Q: What does DFT-r2SCAN give for NaCl-type KH?
A: The unit-cell volume (Z = 4) is 181.7 Å³.

Task: estimate the r2SCAN+SOC result for TlV₅ (Cmmm).
Answer: unit cell volume 175.2 Å³, number of formula units Z 2 and volume per atom 14.60 Å³

Task: estimate the DFT-r2SCAN result for NaCdBi (Pnma).
Answer: unit cell volume 345.6 Å³ and number of formula units Z 4

Q: What does MS0 give for Ga₄CdSb₄S (R3m)?
A: The unit-cell volume (hexagonal axes) is 844.1 Å³ and the number of formula units Z is 3.

Task: estimate the rev-vdW-DF2 result for SnTiS₂Se₂ (P3̄m1).
Answer: cell volume (6 atoms) 137.6 Å³

Task: estimate the r2SCAN+rVV10 result for LaI₂Cl (Cmcm).
Answer: volume of the unit cell 581.4 Å³, number of atoms in the cell 16 and volume per atom 36.34 Å³

Task: estimate the DFT-r2SCAN result for NiCuO₂ (C2/c).
Answer: unit cell volume (16 atoms) 163.7 Å³

Q: What does DFT-PBEsol give for PtCs₂ (P6₃/mmc) (remark: doubtful)?
A: The cell volume is 214.0 Å³ and the number of atoms in the cell is 6.

Task: estimate the r2SCAN+rVV10 result for 1T-PtS₂ (P3̄m1).
Answer: volume of the conventional unit cell (Z = 1) 56.04 Å³

Task: estimate the DFT-r2SCAN result for CoK₂H₇ (P4₂nm).
Answer: conventional cell volume (20 atoms) 256.0 Å³

Task: estimate the r2SCAN-L result for RhIr₃ (P6₃/mmc).
Answer: unit cell volume (Z = 4) 231.0 Å³

Q: What does rVV10 give for CuLa₃GeSe₇ (P6₃)?
A: The unit-cell volume is 638.9 Å³ and the number of formula units Z is 2.

Task: estimate the DFT-HSE06 result for Fe6CoSi7 (P4/mmm).
Answer: unit-cell volume 140.3 Å³ and number of atoms in the cell 14

Q: What does DFT-r2SCAN give for Sn₃ZnPt₄Y₂ (P4̄m2)?
A: The volume of the conventional unit cell is 207.6 Å³ and the number of formula units Z is 1.

Q: What does DFT-r2SCAN give for Lu2RuAl (Amm2)?
A: The unit-cell volume is 167.8 Å³ and the number of atoms in the cell is 8.

Q: What does DFT (LDA) give for InPt₂Ba (R3̄m)?
A: The volume of the conventional unit cell (hexagonal axes) is 293.8 Å³ and the number of formula units Z is 3.

Q: What does PET-MAD-S 1.6 (machine-learned potential) give for HgIr₃La₂ (R3̄m)?
A: The conventional cell volume (hexagonal axes) is 364.0 Å³ and the number of atoms in the cell is 18.

Q: What does DFT-PBEsol give for ZnAuTa₂ (Cmm2)?
A: The cell volume (8 atoms) is 131.8 Å³.

Task: estimate the DFT (LDA) result for Hg₂SSe (Amm2).
Answer: volume of the conventional unit cell 178.0 Å³ and number of formula units Z 2

Q: What does PET-OMat-S (machine-learned potential) give for La₄GePTe₂ (P2/m)?
A: The conventional cell volume (8 atoms) is 253.7 Å³.

Q: What does DFT-r2SCAN give for ReSrO₄ (Cmcm)?
A: The unit cell volume is 328.3 Å³, the number of atoms in the cell is 24 and the volume per atom is 13.68 Å³.

Task: estimate the DFT-PBEsol result for rutile NiF₂ (P4₂/mnm).
Answer: cell volume V (6 atoms) 65.44 Å³ and volume per atom 10.91 Å³

Task: estimate the DFT (LDA) result for Ga₄SbAs₃ (Cm).
Answer: unit cell volume 381.8 Å³ and number of formula units Z 2

Q: What does r2SCAN+rVV10 give for CdHg₈PbTl₂Rb₄S₁₆ (F222)?
A: The cell volume V (128 atoms) is 3594 Å³ and the volume per atom is 28.08 Å³.

Task: estimate the DFT-PBEsol result for AlGaIn₂P₄ (R3m).
Answer: volume of the conventional unit cell (hexagonal axes) 546.3 Å³ and number of formula units Z 3

Task: estimate the DFT-PBEsol result for Sc3Ag2Ga4 (C2/m).
Answer: cell volume (Z = 2) 319.3 Å³ and volume per atom 17.74 Å³

Task: estimate the MACE-MPA-0 (machine-learned potential) result for Ba₂Se₃S (P1).
Answer: volume of the unit cell 200.6 Å³ and number of atoms in the cell 6

Q: What does DFT-PBE give for In₂GeSiO₇ (Cm)?
A: The cell volume (22 atoms) is 286.1 Å³.

Q: What does DFT-r2SCAN give for InAg₃Ca₄ (Pmm2)?
A: The conventional cell volume (Z = 1) is 221.4 Å³ and the volume per atom is 27.68 Å³.

Q: What does DFT-PBEsol give for In3BP4 (Amm2)?
A: The volume of the conventional unit cell is 344.2 Å³, the number of atoms in the cell is 16 and the volume per atom is 21.51 Å³.

Q: What does PET-OMat-S (machine-learned potential) give for SnCuAg₂ (Pm)?
A: The volume of the unit cell (8 atoms) is 143.3 Å³.

Task: estimate the DFT-PBEsol result for Ag₄Ba₄Li₂K₂Po₃Te₉ (Pmm2).
Answer: unit cell volume 728.9 Å³ and number of atoms in the cell 24